Computed values

Cu₃SeF₈ [C222, No. 21] was studied in r2SCAN meta-GGA, where its unit cell volume (24 atoms) equals 338.4 Å³.
Tl2Ca2O5 [Cmc21] was studied in HSE06 hybrid DFT, where its unit cell volume (36 atoms) equals 507.6 Å³.